{"compound": "In1 Pt1 Sr3", "space_group": "C2/m", "method": "r2SCAN", "shear elastic modulus [GPa]": 12.8, "Young modulus [GPa]": 33.3, "ν": 0.30, "theoretical density [g/cm^3]": 5.37, "bulk modulus [GPa]": 28.5, "universal anisotropy index A^U": 0.83}
{"compound": "sodium bisulfide (NaSH)", "space_group": "P21/m", "method": "r2SCAN", "shear elastic modulus [GPa]": 11.2, "Young modulus [GPa]": 28.8, "ν": 0.29, "theoretical density [g/cm^3]": 1.83, "bulk modulus [GPa]": 22.9, "universal anisotropy index A^U": 0.81, "experiment": "NaSH (rhombohedral, R-3m): density = 1.79 g/cm³"}
{"compound": "Ba2 Ir1 Rh3 Sn4", "space_group": "P-4m2", "method": "r2SCAN", "shear elastic modulus [GPa]": 28.6, "Young modulus [GPa]": 77.7, "ν": 0.36, "theoretical density [g/cm^3]": 8.91, "bulk modulus [GPa]": 91.1, "universal anisotropy index A^U": 0.49}
{"compound": "C7H6AgN5", "space_group": "P21/c", "method": "r2SCAN+rVV10", "shear elastic modulus [GPa]": 9.6, "Young modulus [GPa]": 25.5, "ν": 0.32, "theoretical density [g/cm^3]": 2.39, "bulk modulus [GPa]": 19.2, "universal anisotropy index A^U": 8.4}